Task: estimate the PBEsol result for V6AlGa in Pm-3.
Answer: cell volume per atom 13.3 Å3/atom

Q: What does r²SCAN+rVV10 give for PdTeO$_3$ in C2/m?
A: The cell volume per atom is 15.2 Å3/atom.

Task: estimate the r2SCAN result for Zr$_3$V$_3$C in Fd-3m.
Answer: cell volume per atom 16.6 Å3/atom

Q: What does r2SCAN give for Mo$_8$Fe in I4/mmm?
A: The cell volume per atom is 15.3 Å3/atom.